Simulation summary

Formula  Space group  Case  Theory  Remark  Result  expt.
Sn3In2Ba2  C2/m, #12  -  DFT-r2SCAN  -  plasma frequency 3.42 eV; rms Fermi velocity 6.25 ×10⁵ m/s; resistivity times mean free path 28.9 ×10⁻¹⁶ Ω m²; lowest plasma frequency 2.46 eV; highest plasma frequency 4.32 eV; resistivity times mean free path along best axis 19.4 ×10⁻¹⁶ Ω m²  -
AuCrSnS3  Cmcm  -  r2SCAN and PBEsol+U  -  highest polar longitudinal frequency 367 cm-1  -
Sn2YNaCl8  P2/m, #10  -  r2SCAN+rVV10  -  electron density of states mass 1.2 m_e; effective density of conduction states at 300 K 3.3e+19 per cm³; distance to the next conduction band 0.05 eV; hole mass 1.6 m_e; hole density of states mass 3.3 m_e; effective density of valence states at 300 K 1.5e+20 per cm³  -
RuNiS4  P2_1/c, #14  -  DFT-r2SCAN  -  mean electron effective mass 1.90 m_e  -
Np3NiTl2O12  C2/m, #12  -  r2SCAN shifted to the HSE06 gap  -  refractive index at 589 nm (at 18° from a) 2.26; refractive index at 589 nm (at 13° from c) 2.28; refractive index at 589 nm (along b) 2.31  -
ScAsS2  C2/c  -  DFT-HSE06  doubtful: it includes the strain energy of another functional's geometry  formation energy -1.06 eV/atom  -
TaZrN2  Pmma, #51  -  PET-OMAD-S (machine-learned potential)  -  formation energy -1.60 eV/atom  -
SnLa2  Pnma, #62  -  DFT-r2SCAN  -  unscreened plasma energy of free electrons 1.83 eV; least unscreened plasma energy over polarisations 1.74 eV; lowest plasmon 12.08 eV; plasmonic quality −ε1/ε2 at 633 nm 0.03; sunlight absorbed by an opaque piece 45 %; daylight through a 10 nm film 26 %  -
YMg4Pd15  P4/mmm  -  DFT-r2SCAN  -  volume 15.6 Å³/atom  -
Lu2SSe2  Immm, #71  -  AM05  -  hole mass (harmonic mean over directions) 0.330 m_e  -
Ag2CaSiSe4  I222, #23  Eu dopant on a Ca site, in the growth that favours it most  r2SCAN+rVV10 with HSE06 band edges  -  formation energy with Fermi level in mid gap 0.00 eV  -
C6H6BrNO2  P2_1/c, #14  -  r2SCAN+rVV10  -  energy above hull 195 meV/atom; cohesive energy 4.87 eV/atom; density 2.00 g/cm³  -
K3BP2 (110) surface  C2/c, #15  outermost layer P, subsurface K, from the bulk band edges  DFT-HSE06  -  surface ionization energy 4.00 eV  -
SrHf2Pt2  I4/mmm  -  MS2  doubtful: it includes the strain energy of another functional's geometry  formation energy -0.75 eV/atom  -
PtMnCuS4  Imma, #74  -  DFT-r2SCAN  -  states at the Fermi level 0.082 per eV per atom  -
AlCo5IrMo  Amm2, #38  -1% biaxial strain in the (100) plane  DFT-r2SCAN  -  longest distance from Mo to its first shell of neighbours 2.639 Å; strain normal to the (100) plane 0.682 %  -
Ca3TlI8  R-3m, #166  -  r2SCAN+rVV10  -  nearest neighbours (Ca–I) 3.13 Å; nearest neighbours (Tl–I) 3.20 Å  -
K8At5Br3  R-3m  Ba on K's site, site 6c at 0 0 0.26, in the growth that favours it most  r2SCAN+rVV10 with HSE06 band edges  -  formation energy with Fermi level in mid gap -1.36 eV  -
MnLaF6  P2_1/m, #11  -  r2SCAN+U  the magnetic order is undecided  net magnetic moment 0.50 μB/atom  -
AgRhMg5  P4/mmm, #123  -  DFT-r2SCAN  -  mean Bader charge (Mg) 1.43 e; mean Bader charge (Rh) -4.59 e; mean Bader charge (Ag) -2.56 e  -
LaFBr2  R3m, #160  -  vdW-DF3-opt1  -  hole mass (harmonic mean over directions) 1.058 m_e  -
amorphous Si-H (45 at.% H, balance Si, 2.042 g/cm3)  -  -  r2SCAN+rVV10  a learned potential made the glass  pressure 6.4 GPa  -
Sn3V2S10  C2/m, #12  -  r2SCAN+D3(BJ)  -  mean distance from the S site to its 3 nearest neighbours 2.493 Å  -
InK6S4  P6_3mc, #186  -  r2SCAN+rVV10  -  plasma frequency 1.13 eV; rms Fermi velocity 3.54 ×10⁵ m/s; resistivity times mean free path 137 ×10⁻¹⁶ Ω m²; lowest plasma frequency 0.91 eV; highest plasma frequency 1.47 eV; resistivity times mean free path along best axis 79.2 ×10⁻¹⁶ Ω m²  -
Bi2Ni2CoS2  C2/m, #12  -  DFT-r2SCAN  -  net magnetic moment 0.00 μB/atom  -
CdZn4S2Se3  R3m  -1.2% biaxial strain in the (0001) plane  Stillinger-Weber (force field)  -  volume 22.3 Å³/atom  -
K2Se2P2TeS  P1  -  AM05  doubtful: it includes the strain energy of another functional's geometry  energy of mixing from KSePS and KSePTe in the Cc structure 10.22 meV/atom  -
Gd2PbSi2S8  Cc, #9  -  DFT-r2SCAN  -  electrons per atom (filled shells, Pb 6s) 2.0; band centre from the valence band top (filled shells, Pb 6s) -6.69 eV; electrons per atom (filled shells, Pb 6p) 1.4; electrons per atom (filled shells, Gd 5d) 1.7; electrons per atom (filled shells, Gd 4f) 7.1; band centre from the valence band top (filled shells, Gd 4f) -4.63 eV  -
Ti3C  P6_3/mcm, #193  -  DFT-r2SCAN  -  density 4.41 g/cm³; energy above competing phases 161 meV/atom; cohesive energy 5.82 eV/atom; states at Fermi level 0.87 per eV per atom  -
zircon (ZrSiO4)  -  complex of an Y dopant on a Zr site and a N dopant on an O site  DFT-HSE06  -  metastable transition level above valence band (+3/+2) 1.57 eV; metastable transition level below conduction band (+3/+2) 4.89 eV  -
Zr3Hf3Y4O18  Cm, #8  -  DFT-r2SCAN  -  lattice constant a 16.76 Å; lattice constant b 5.849 Å; lattice constant c 9.949 Å; density 6.128 g/cm³; mean distance to the nearest neighbour 2.089 Å; β of the conventional cell 126.2 °  -
orthorhombic barium plutonate  -  -  DFT-r2SCAN  -  density 8.47 g/cm³; energy above competing phases -25 meV/atom; cohesive energy 6.10 eV/atom  BaPuO3 (cubic, Pm-3m): density = 8.52 g/cm³